Calculated properties

- As3Ga2K3O12 (Cm), temperature: 300: Boltzmann equation in PET-MAD, on a structure that the potential relaxed and DFT didn't mean width of the phonons, as a share of their frequency, at 300 K by the Boltzmann equation in a learned potential 9.72 %